DFT results

Pt2Cu3 (R-3m) | HSE06 hybrid DFT | unit cell volume (hexagonal axes, Z = 3): 201.6 Å³
MgAu3Al (Pmmm, orthorhombic) | r2SCAN meta-GGA | unit cell volume: 90.50 Å³ | number of atoms in the cell: 5
Ge (P4_32_12, tetragonal) | DFT (PBE) | unit cell volume: 258.6 Å³ | number of atoms in the cell: 12
VTe2 (R-3m, rhombohedral) | r2SCAN+rVV10 | unit cell volume (hexagonal axes, Z = 12): 939.2 Å³